First-principles data

With r2SCAN meta-GGA, we obtain for Sc3Os3BeSi2 [P-62m] a cell volume (9 atoms) of 133.7 Å³.

Calculations on CdBiSb [P1, No. 1] with r2SCAN+rVV10 yield a volume of the conventional unit cell (Z = 2) of 174.0 Å³.

With r2SCAN meta-GGA, we obtain for AgHg2GaS4 [I-42m] a volume of the unit cell of 379.5 Å³ and a number of formula units Z of 2.

Calculations on WNbC [P$\bar{3}$m1, No. 164] with DFT (PBEsol) yield a volume of the unit cell of 78.16 Å³ and a number of atoms in the cell of 6.

Calculations on Cd$_2$ZnTe$_3$ [P3m1, No. 156] with r2SCAN meta-GGA yield a unit cell volume (Z = 1) of 197.8 Å³ and a volume per atom of 32.97 Å³.

With DFT (PBE), we obtain for Ti$_4$CoNi$_3$Si$_4$ [Pm, No. 6] a volume of the unit cell of 158.0 Å³ and a number of atoms in the cell of 12.

Calculations on Al$_2$CO [R3m, No. 160] with DFT (PBE) yield a conventional cell volume (hexagonal axes) of 139.6 Å³, a number of formula units Z of 3 and a volume per atom of 11.64 Å³.

Calculations on InAlSe3 [R3m] with rev-vdW-DF2 yield a cell volume V (hexagonal axes) of 387.1 Å³ and a number of formula units Z of 3.

With RPBE, we obtain for NaCl-type YBi a volume of the conventional unit cell of 260.4 Å³, a number of atoms in the cell of 8 and a volume per atom of 32.55 Å³.

Calculations on GePb3C3Sn [Pm] with MACE-MPA-0 (machine-learned potential) yield a unit cell volume (8 atoms) of 169.3 Å³ and a volume per atom of 21.16 Å³.

Calculations on Mn$_3$Ga [P6$_3$/mmc, No. 194] with DFT-LDA yield a unit cell volume of 87.25 Å³ and a number of atoms in the cell of 8.

With r2SCAN meta-GGA, we obtain for MgIr3(SO4)6 [R3] a conventional cell volume (hexagonal axes, 102 atoms) of 1281 Å³.

Calculations on Sc$_{16}$CrGe$_{15}$O$_{56}$ [R$\bar{3}$m, No. 166] with r2SCAN meta-GGA yield a cell volume V (hexagonal axes, 264 atoms) of 2664 Å³ and a volume per atom of 10.09 Å³.

With r2SCAN meta-GGA, we obtain for YGaO2 [P21/m] a unit cell volume (8 atoms) of 124.9 Å³.

Calculations on Fr$_4$HgP$_2$ [C2/m, No. 12] with r2SCAN meta-GGA yield a conventional cell volume (Z = 2) of 664.3 Å³.

Calculations on BaAl2Se4 [I4/m] with r2SCAN+rVV10 yield a volume of the unit cell of 389.2 Å³, a number of formula units Z of 2 and a volume per atom of 27.80 Å³.

Calculations on Ni$_2$Al$_3$In [Pn$\bar{3}$m, No. 224] with HSE06 hybrid DFT yield a conventional cell volume (12 atoms) of 193.8 Å³.

With PET-OMat-S (machine-learned potential), we obtain for GdV$_2$Ge$_2$ [I4/mmm, No. 139] a conventional cell volume (Z = 2) of 177.0 Å³ and a volume per atom of 17.70 Å³.

With WC, we obtain for Ti$_2$CS [R3m, No. 160] a cell volume (hexagonal axes, 12 atoms) of 145.8 Å³ and a volume per atom of 12.15 Å³.

With r2SCAN+rVV10, we obtain for SmTmO$_3$ [Pnma, No. 62] a conventional cell volume of 278.4 Å³ and a number of atoms in the cell of 20.

With r2SCAN meta-GGA, we obtain for Sr$_3$PbGa$_2$Ta$_2$O$_{12}$ [R$\bar{3}$, No. 148] a conventional cell volume (hexagonal axes) of 1480 Å³ and a number of formula units Z of 6.

With r2SCAN+D3(BJ), we obtain for Mg$_2$Ga$_2$S$_3$Te$_2$ [P$\bar{3}$m1, No. 164] a cell volume V of 213.5 Å³ and a number of atoms in the cell of 9.

With r2SCAN+U, we obtain for InGaNpCl$_6$ [P4$_2$nm, No. 102] a volume of the unit cell of 621.5 Å³ and a number of formula units Z of 2.

Calculations on Ba2Ca2Bi3 [C2/m] with r2SCAN+rVV10 yield a unit cell volume (Z = 4) of 1125 Å³.